Computed values

Task: estimate the r2SCAN+U result for strontium nickelate in Pm-3m, no. 221.
Answer: spin polarisation at Fermi level 100 %

Task: estimate the r2SCAN result for Rh7IrPt4 in P-3m1, no. 164.
Answer: spin polarisation at Fermi level 2 %

Task: estimate the r2SCAN+U result for YAg2CuF8 in P-1, no. 2.
Answer: spin polarisation at Fermi level 100 %